- CoCr2Se4 (C2/m): DFT (r2SCAN) (remark: without LO-TO splitting) highest Γ-point phonon frequency 288 cm^-1
- La2In3Si2 (C2/m): DFT (r2SCAN) intraband plasma frequency 3.87 eV, vF,rms 6.52 ×10⁵ m/s, electrical resistivity times electron MFP 22.7 ×10⁻¹⁶ Ω m², ωp,min 3.50 eV, largest intraband plasma frequency 4.06 eV, ρ0λ along the best axis 20.8 ×10⁻¹⁶ Ω m²
- orthorhombic YCoC₂ (Cmcm): DFT (r2SCAN) C_abs/V of a small sphere in water (400–700 nm) 14 μm²/μm³, C_abs/V of a small sphere in water (700–1350 nm) 4.0 μm²/μm³
- La3PdGa5O14 (P321): DFT (r2SCAN) shear modulus 45.9 GPa, Young's modulus of elasticity 124 GPa, Poisson's coefficient ν 0.35, calculated density 6.01 g/cm^3, modulus of hydrostatic compression 141 GPa, A^U 0.48
- rhombohedral cadmium dibromide (CdBr₂) (R3̄m), for T = 300 K: r²SCAN+rVV10 lattice thermal conductivity (κl) along [100] 2.3 W/(m·K), b-axis lattice thermal conductivity 2.3 W/(m·K), LTC along the c-axis 0.61 W/(m·K)
- CsTl2NpBr6 (P21/c): r²SCAN+U energy above the convex hull 31 meV per atom, calculated density 5.10 g/cm^3
- triclinic Ag₂Ir₂O₅ (P1): DFT (r2SCAN) formation energy from the elements -0.66 eV/atom
- SrIrIn (Pnma): DFT (r2SCAN) Fermi-level DOS projected onto Sr 4d orbitals (per eV per Sr atom) 0.25, Fermi-level DOS projected onto Ir 5d orbitals (per eV per Ir atom) 0.43, Fermi-level DOS projected onto In 5s orbitals (per eV per In atom) 0.057, Fermi-level DOS projected onto In 5p orbitals (per eV per In atom) 0.35
- orthorhombic Mg₈PtIn₂ (Immm): DFT (r2SCAN) intraband plasma frequency 5.20 eV, vF,rms 8.28 ×10⁵ m/s, electrical resistivity times electron MFP 16.2 ×10⁻¹⁶ Ω m², ωp,min 4.92 eV, largest intraband plasma frequency 5.40 eV, ρ0λ along the best axis 15.5 ×10⁻¹⁶ Ω m²
- monoclinic CuMoO₃F₂ (P2₁/m): DFT (r2SCAN) single-crystal elastic constant C11 186 GPa, single-crystal elastic constant C12 48.2 GPa, single-crystal elastic constant C13 54.6 GPa, single-crystal elastic constant C22 87.0 GPa, single-crystal elastic constant C23 62.1 GPa, single-crystal elastic constant C33 144 GPa
- cubic sodium hexafluorotantalate (NaTaF₆) (Fm3̄m), +2% equibiaxial strain in (111): hybrid DFT (HSE06) calculated smallest direct gap 8.587 eV, strain energy 0.658 meV per atom, average in-plane normal stress (+ tensile, − compressive) 0.436 GPa
- cubic Al₄N₃P (P4̄3m), +2.25% equibiaxial strain in (001): DFT-PBEsol strain energy 7.886 meV per atom, average in-plane normal stress (+ tensile, − compressive) 4.449 GPa
- tetragonal Cr₂PtAu₅ (I4/mmm): PET-OMat-S (machine-learned potential) (remark: without LO-TO splitting) highest Γ-point phonon frequency 190 cm^-1
- rhombohedral H₃OI (R3m): HSE06+D3 min. optical phonon freq. at Γ (imag. as negative) 145.7 cm^-1
- rhombohedral Pb₃Sn₂S₂Se₃ (R3m), -1% equibiaxial strain in (112̄0): DFT (r2SCAN) unit-cell parameter c 52.30 angstrom, calculated density 7.066 g/cm^3, mean nearest-neighbour (NN) spacing 2.965 angstrom, shortest Se nearest-neighbour distance 2.987 angstrom, maximum distance from Se to its first-shell neighbors 3.084 angstrom, out-of-plane strain normal to (112̄0) 0.297 %
- HfPtS4 (P1): r²SCAN+D3(BJ) calculated band-gap energy 1.17 eV
- In3As2Sb (Immm): DFT (r2SCAN) V/N 24.7 Å^3/atom
- hexagonal CaLaPd₂Pt₆B₂ (P6/mmm): DFT (r2SCAN) C_abs/V of a small sphere in water (400–700 nm) 15 μm²/μm³, C_abs/V of a small sphere in water (700–1350 nm) 4.1 μm²/μm³
- triclinic C₂₄H₂₄MnN₂O₈ (P1̄): r²SCAN + spin-orbit coupling spin contribution to the magnetization 0.11 T
- monoclinic YCu₂Sn₂ (P2₁/m): DFT (r2SCAN) minimum Cu–Sn interatomic distance 2.50 angstrom, minimum Y–Cu interatomic distance 3.05 angstrom
- Ba4SnI4 (C2/m): r²SCAN+rVV10 hole effective mass along the b axis 0.41 m0, m* of holes at 11° from the normal to (100) 13 m0, hole effective mass at 11° from the c axis 19 m0
- non-crystalline As₂₉Ge₁₀In₉Se₅₂: r²SCAN+rVV10 (remark: a learned potential made the glass) mass density (ρ) 4.682 g/cm^3, Young's modulus of elasticity 21.752 GPa, mean coordination number (MCN) 2.833, avg. bond length 2.499 angstrom, E_form -0.169 eV/atom
- hexagonal CuBe₄CoO₆ (P6₃/mmc), (112̄2) facet, spin polarisation off: r²SCAN+U surface formation energy 2.09 J m-2
- monoclinic TaCrSi₄ (C2/m): DFT (r2SCAN) average QTAIM atomic volume of Ta 13.4 Å3, average QTAIM atomic volume of Cr 10.4 Å3, average QTAIM atomic volume of Si 13.7 Å3